1. K2AlF5 in P4/mmm: DFT (r2SCAN) rms vibrational amplitude of potassium in the c direction at 298 K 0.123 angstrom, rms thermal displacement of K atoms normal to the c axis at 298 K 0.160 angstrom, rms vibrational amplitude of aluminum in the c direction at 298 K 0.080 angstrom, rms thermal displacement of Al atoms normal to the c axis at 298 K 0.105 angstrom, rms vibrational amplitude of fluorine in the c direction at 298 K 0.135 angstrom, rms thermal displacement of F atoms normal to the c axis at 298 K 0.139 angstrom
2. orthorhombic Ca2MgPt2 in Immm: DFT (r2SCAN) u_rms(Ca) along a at 298 K 0.102 angstrom, rms vibrational amplitude of Ca in the b direction at 298 K 0.098 angstrom, rms vibrational amplitude of calcium in the c direction at 298 K 0.092 angstrom, u_rms(Mg) along a at 298 K 0.090 angstrom, rms vibrational amplitude of Mg in the b direction at 298 K 0.092 angstrom, rms vibrational amplitude of magnesium in the c direction at 298 K 0.116 angstrom
3. tetragonal AgCdCuS4Si in I-4: DFT (r2SCAN) rms vibrational amplitude of silicon in the c direction at 298 K 0.093 angstrom, rms thermal displacement of Si atoms normal to the c axis at 298 K 0.091 angstrom, rms vibrational amplitude of sulfur in the c direction at 298 K 0.109 angstrom, rms thermal displacement of S atoms normal to the c axis at 298 K 0.107 angstrom
4. Ba4Mn3ScO12 in R-3m: r2SCAN+U rms vibrational amplitude of barium in the c direction at 298 K 0.091 angstrom, rms thermal displacement of Ba atoms normal to the c axis at 298 K 0.079 angstrom, rms vibrational amplitude of manganese in the c direction at 298 K 0.064 angstrom, rms thermal displacement of Mn atoms normal to the c axis at 298 K 0.063 angstrom, rms vibrational amplitude of scandium in the c direction at 298 K 0.066 angstrom, rms thermal displacement of Sc atoms normal to the c axis at 298 K 0.073 angstrom
5. monoclinic Fe2O12S4Sr in P2/m: r2SCAN+U u_rms(S) along a at 298 K 0.088 angstrom, rms vibrational amplitude of S in the b direction at 298 K 0.083 angstrom, rms vibrational amplitude of sulfur in the c direction at 298 K 0.096 angstrom, u_rms(O) along a at 298 K 0.113 angstrom, rms vibrational amplitude of O in the b direction at 298 K 0.102 angstrom, rms vibrational amplitude of oxygen in the c direction at 298 K 0.120 angstrom
6. tetragonal O25Ta9V in I-4: DFT (r2SCAN) rms vibrational amplitude of tantalum in the c direction at 298 K 0.059 angstrom, rms thermal displacement of Ta atoms normal to the c axis at 298 K 0.063 angstrom, rms vibrational amplitude of vanadium in the c direction at 298 K 0.078 angstrom, rms thermal displacement of V atoms normal to the c axis at 298 K 0.061 angstrom, rms vibrational amplitude of oxygen in the c direction at 298 K 0.094 angstrom, rms thermal displacement of O atoms normal to the c axis at 298 K 0.089 angstrom
7. orthorhombic AgNbS3 in Cmcm: DFT (r2SCAN) u_rms(Ag) along a at 298 K 0.251 angstrom, rms vibrational amplitude of Ag in the b direction at 298 K 0.149 angstrom, rms vibrational amplitude of silver in the c direction at 298 K 0.145 angstrom, u_rms(Nb) along a at 298 K 0.066 angstrom, rms vibrational amplitude of Nb in the b direction at 298 K 0.075 angstrom, rms vibrational amplitude of niobium in the c direction at 298 K 0.059 angstrom
8. orthorhombic MoO12P2Zr2 in Pbcn: DFT (r2SCAN) u_rms(P) along a at 298 K 0.069 angstrom, rms vibrational amplitude of P in the b direction at 298 K 0.086 angstrom, rms vibrational amplitude of phosphorus in the c direction at 298 K 0.081 angstrom, u_rms(O) along a at 298 K 0.128 angstrom, rms vibrational amplitude of O in the b direction at 298 K 0.133 angstrom, rms vibrational amplitude of oxygen in the c direction at 298 K 0.126 angstrom
9. monoclinic GeN4Sr4 in C2/c: DFT (r2SCAN) u_rms(Sr) along a at 298 K 0.096 angstrom, rms vibrational amplitude of Sr in the b direction at 298 K 0.090 angstrom, rms vibrational amplitude of strontium in the c direction at 298 K 0.090 angstrom, u_rms(Ge) along a at 298 K 0.078 angstrom, rms vibrational amplitude of Ge in the b direction at 298 K 0.070 angstrom, rms vibrational amplitude of germanium in the c direction at 298 K 0.070 angstrom
10. tetragonal In2S4Te in I4/m: r2SCAN+rVV10 rms vibrational amplitude of indium in the c direction at 298 K 0.090 angstrom, rms thermal displacement of In atoms normal to the c axis at 298 K 0.145 angstrom, rms vibrational amplitude of tellurium in the c direction at 298 K 0.102 angstrom, rms thermal displacement of Te atoms normal to the c axis at 298 K 0.125 angstrom, rms vibrational amplitude of sulfur in the c direction at 298 K 0.118 angstrom, rms thermal displacement of S atoms normal to the c axis at 298 K 0.121 angstrom
11. CaTiN2 in Pmmn: DFT (r2SCAN) u_rms(Ca) along a at 298 K 0.098 angstrom, rms vibrational amplitude of Ca in the b direction at 298 K 0.097 angstrom, rms vibrational amplitude of calcium in the c direction at 298 K 0.076 angstrom, u_rms(Ti) along a at 298 K 0.063 angstrom, rms vibrational amplitude of Ti in the b direction at 298 K 0.057 angstrom, rms vibrational amplitude of titanium in the c direction at 298 K 0.060 angstrom
12. rhombohedral F6MnNi in R-3: r2SCAN+U rms vibrational amplitude of nickel in the c direction at 298 K 0.076 angstrom, rms thermal displacement of Ni atoms normal to the c axis at 298 K 0.080 angstrom, rms vibrational amplitude of manganese in the c direction at 298 K 0.069 angstrom, rms thermal displacement of Mn atoms normal to the c axis at 298 K 0.074 angstrom, rms vibrational amplitude of fluorine in the c direction at 298 K 0.104 angstrom, rms thermal displacement of F atoms normal to the c axis at 298 K 0.102 angstrom
13. K3Mo2O7Br in P63/mmc: DFT (r2SCAN) rms vibrational amplitude of bromine in the c direction at 298 K 0.141 angstrom, rms thermal displacement of Br atoms normal to the c axis at 298 K 0.201 angstrom
14. rhombohedral CrF6Mo in R-3: r2SCAN+U rms vibrational amplitude of chromium in the c direction at 298 K 0.069 angstrom, rms thermal displacement of Cr atoms normal to the c axis at 298 K 0.073 angstrom, rms vibrational amplitude of molybdenum in the c direction at 298 K 0.068 angstrom, rms thermal displacement of Mo atoms normal to the c axis at 298 K 0.073 angstrom, rms vibrational amplitude of fluorine in the c direction at 298 K 0.108 angstrom, rms thermal displacement of F atoms normal to the c axis at 298 K 0.103 angstrom
15. NbO2 in P21/c: DFT (r2SCAN) u_rms(Nb) along a at 298 K 0.056 angstrom, rms vibrational amplitude of Nb in the b direction at 298 K 0.057 angstrom, rms vibrational amplitude of niobium in the c direction at 298 K 0.058 angstrom, u_rms(O) along a at 298 K 0.078 angstrom, rms vibrational amplitude of O in the b direction at 298 K 0.080 angstrom, rms vibrational amplitude of oxygen in the c direction at 298 K 0.079 angstrom
16. tetragonal Bi2K2MgYb in P-4m2: r2SCAN+rVV10 rms vibrational amplitude of bismuth in the c direction at 298 K 0.124 angstrom, rms thermal displacement of Bi atoms normal to the c axis at 298 K 0.121 angstrom
17. orthorhombic AlBa3Sb3 in Cmce: r2SCAN+rVV10 u_rms(Sb) along a at 298 K 0.112 angstrom, rms vibrational amplitude of Sb in the b direction at 298 K 0.118 angstrom, rms vibrational amplitude of antimony in the c direction at 298 K 0.112 angstrom
18. triclinic Fe12O13 in P1: r2SCAN+U u_rms(Fe) along a at 298 K 0.073 angstrom, rms vibrational amplitude of Fe in the b direction at 298 K 0.075 angstrom, rms vibrational amplitude of iron in the c direction at 298 K 0.075 angstrom, u_rms(O) along a at 298 K 0.076 angstrom, rms vibrational amplitude of O in the b direction at 298 K 0.078 angstrom, rms vibrational amplitude of oxygen in the c direction at 298 K 0.078 angstrom
19. monoclinic As3CuSn2 in Cc: r2SCAN+rVV10 u_rms(Cu) along a at 298 K 0.120 angstrom, rms vibrational amplitude of Cu in the b direction at 298 K 0.118 angstrom, rms vibrational amplitude of copper in the c direction at 298 K 0.115 angstrom, u_rms(Sn) along a at 298 K 0.104 angstrom, rms vibrational amplitude of Sn in the b direction at 298 K 0.103 angstrom, rms vibrational amplitude of tin in the c direction at 298 K 0.105 angstrom
20. hexagonal InS2Ta in P-6m2: DFT (r2SCAN) rms vibrational amplitude of indium in the c direction at 298 K 0.122 angstrom, rms thermal displacement of In atoms normal to the c axis at 298 K 0.190 angstrom, rms vibrational amplitude of tantalum in the c direction at 298 K 0.071 angstrom, rms thermal displacement of Ta atoms normal to the c axis at 298 K 0.066 angstrom, rms vibrational amplitude of sulfur in the c direction at 298 K 0.077 angstrom, rms thermal displacement of S atoms normal to the c axis at 298 K 0.076 angstrom
21. AgInTeSe in Cc: r2SCAN+rVV10 u_rms(Te) along a at 298 K 0.143 angstrom, rms vibrational amplitude of Te in the b direction at 298 K 0.139 angstrom, rms vibrational amplitude of tellurium in the c direction at 298 K 0.162 angstrom, u_rms(Se) along a at 298 K 0.144 angstrom, rms vibrational amplitude of Se in the b direction at 298 K 0.143 angstrom, rms vibrational amplitude of selenium in the c direction at 298 K 0.138 angstrom
22. monoclinic B3BaLiS6 in Cc: DFT (r2SCAN) u_rms(Li) along a at 298 K 0.151 angstrom, rms vibrational amplitude of Li in the b direction at 298 K 0.156 angstrom, rms vibrational amplitude of lithium in the c direction at 298 K 0.196 angstrom, u_rms(Ba) along a at 298 K 0.138 angstrom, rms vibrational amplitude of Ba in the b direction at 298 K 0.134 angstrom, rms vibrational amplitude of barium in the c direction at 298 K 0.146 angstrom
23. triclinic Ca2Nb2O7 in P-1: DFT (r2SCAN) u_rms(O) along a at 298 K 0.105 angstrom, rms vibrational amplitude of O in the b direction at 298 K 0.104 angstrom, rms vibrational amplitude of oxygen in the c direction at 298 K 0.113 angstrom
24. tetragonal CrGaGeO6 in P42nm: r2SCAN+U rms vibrational amplitude of oxygen in the c direction at 298 K 0.060 angstrom, rms thermal displacement of O atoms normal to the c axis at 298 K 0.068 angstrom